| Crystal | Space group | Case | Theory | Remark | Result |
|---|---|---|---|---|---|
| LaOF(001) (P4/nmm) grown on Fe(100) (Im-3m) | - | - | r2SCAN+rVV10 | an idealized interface; this method failed its lab check | inverse interface capacitance with both electronic and lattice screening 0.2 m²/F; relaxed-ion equivalent oxide thickness change ΔEOT 0.1 angstrom |
| TiRh4Zn2Ge | P4/mmm | neutral Ti-on-Rh antisite, 32-atom cell, from the pure elements | r2SCAN+D3(BJ) | - | ΔEf 1.60 eV |